Crystal, Space group, Case, Theory, Result
tetragonal Ba₈Bi₅I, I4̄, -, r²SCAN+rVV10, electric field gradient V_zz at I 2.17 ×10²¹ V/m²; EFG asymmetry parameter η at the I site 0.00; magnitude of the I quadrupole coupling constant 36.1 MHz; highest nuclear quadrupole resonance frequency of iodine 10.8 MHz
Ti₂N/AlN (101̄0), -, -, r2SCAN, interfacial energy 1.37 J/m2
orthorhombic Mn₃Al₄, Immm, -, revTPSS, ΔH_f -0.2 eV atom⁻¹
tetragonal CaNiCuSi₂, I4̄m2, -, r2SCAN, DOS at the Fermi level 0.48 per eV per atom
GaSe0.5S0.5, P63/mmc, random alloy, r²SCAN+rVV10, ⟨d_NN(Ga–Se)⟩ 2.45 Å; ⟨d_NN(Ga–S)⟩ 2.34 Å
tetragonal NiPdGe, P4/nmm, -, r2SCAN, DOS at the Fermi level 0.15 per eV per atom
KTlSnSe2, C2/m, -, r²SCAN+rVV10, electron band mass 0.40 m0
trigonal Ba₅Ta₄O₁₅, P3̄m1, -, r2SCAN, ab-plane hole mass 2.6 m0; effective hole mass along the crystallographic c axis 8.8 m0